First-principles data

Q: What does DFT (r2SCAN) give for rock-salt tantalum carbide [Fm-3m, #225] (600 K) (remark: metallic, and in good metals electrons carry most of the heat; by r2SCAN, their part is 38 W/(m K) at 300 K; the lattice part leaves out scattering by electrons, so may be too high)?
A: The lattice thermal conductivity κL is 42 W m-1 K-1, the lattice thermal conductivity without isotope scattering is 43 W m-1 K-1, the κ_lat (grain size 100 nm) is 23 W m-1 K-1, the lattice contribution to the thermal diffusivity is 12 mm²/s, the isochoric heat capacity per unit volume is 3.42 MJ/(m³ K) and the heat-capacity-weighted anharmonic phonon linewidth as a percentage of frequency is 0.97.